| Compound | Symmetry | System | Functional | Sommerfeld coefficient γ [mJ/(mol K²)] | measured |
|---|---|---|---|---|---|
| Zr2TiVS8 | P-3m1 | at 1 GPa | PBEsol+DMFT | 40.69 | - |
| Ti3Au5 | P4/mmm | +2.25% shear strain between [001] and [100] | PBEsol+DMFT | 26.056 | - |
| CoCuW2P4 | P-3m1 | - | PBEsol+DMFT | 8.472 | - |
| Mn2GaGe | I4mm | - | PBEsol+DMFT | 11.568 | - |
| V3Pd6Cu2Ag intermetallic | Cmmm, No. 65 | - | PBEsol+DMFT | 35.99 | - |
| Co2Ni2GeTi | P4mm, No. 99 | - | PBEsol+DMFT | 14.862 | - |
| LaFeSn2 intermetallic | Cmcm, No. 63 | - | PBEsol+DMFT | 62.84 | - |
| AlB2-type CrB2 | - | - | PBEsol+DMFT | 17.940 | Sommerfeld coefficient = 13.59 mJ/(mol K²) |
| Ir3PtRh4 intermetallic | R-3m, No. 166 | - | PBEsol+DMFT | 26.440 | - |
| chromium molybdenum phosphide CrMoP2 | P-3m1, No. 164 | superlattice period 3 + 3 | PBEsol+DMFT | 7.036 | - |
| MnFe3Al2 intermetallic | Cmmm, No. 65 | 8 GPa | PBEsol+DMFT | 59.220 | - |
| ordered NbW0.5Mo0.5 | P4/mmm, No. 123 | - | PBEsol+DMFT | 2.752 | - |
| Mg3Ti2 intermetallic | R-3m, No. 166 | - | PBEsol+DMFT | 9.235 | - |
| TiAl8 intermetallic | I4/mmm, No. 139 | - | PBEsol+DMFT | 13.644 | - |
| Ir3RhAl4 intermetallic | I4/mmm, No. 139 | - | PBEsol+DMFT | 6.032 | - |
| LaCoAs | I41md | on the lattice of LaRhAs | PBEsol+DMFT | 15.672 | - |
| CoGa2Al6 intermetallic | Immm, No. 71 | (001) face, 12.4 Å thick film | PBEsol+DMFT | 10.278 | - |
| Ti6Mo2AlCo3 intermetallic | Cmmm, No. 65 | - | PBEsol+DMFT | 26.94 | - |
| Ti3Cu5 | P4/mmm | - | PBEsol+DMFT | 29.280 | - |
| Hf6CoPt intermetallic | Pm-3, No. 200 | - | PBEsol+DMFT | 26.448 | - |
| ScNiGa5 intermetallic | P4/mmm, No. 123 | - | PBEsol+DMFT | 5.873 | - |
| Hf3TiCN3 | P4/mmm | - | PBEsol+DMFT | 6.256 | - |
| Ta2VMoGa2 | P-4m2 | - | PBEsol+DMFT | 5.736 | - |
| iridium nickel germanide IrNiGe4 | P4/mmm, No. 123 | - | PBEsol+DMFT | 4.524 | - |
| tantalum hafnium vanadium carbide Ta2HfVC3 | Cm, No. 8 | - | PBEsol+DMFT | 8.316 | - |
| Co5Ni intermetallic | P4/mmm, No. 123 | - | PBEsol+DMFT | 79.44 | - |
| Ni2Cu3In5 intermetallic | P3m1, No. 156 | - | PBEsol+DMFT | 13.73 | - |
| NbCo2Al3 intermetallic | P4/mmm, No. 123 | - | PBEsol+DMFT | 10.860 | - |
| Co7Rh | I4/mmm | - | PBEsol+DMFT | 380.40 | - |
| W6NiGa intermetallic | Pm-3, No. 200 | (110) plane strained biaxially by +1.2% | PBEsol+DMFT | 12.040 | - |
| potassium cobalt phosphide KCo2P2 | I4/mmm, No. 139 | - | PBEsol+DMFT | 5.845 | - |
| SrNiSn3 intermetallic | I4mm, No. 107 | - | PBEsol+DMFT | 4.265 | - |